r2SCAN meta-GGA predicts that LiSiBO4 (Pc) has a net magnetic moment of 0.00 μB/formula unit.
HSE06 hybrid DFT predicts that Sc3CoIn2 (P4/mmm) has a net magnetic moment of 0.69 μB/formula unit.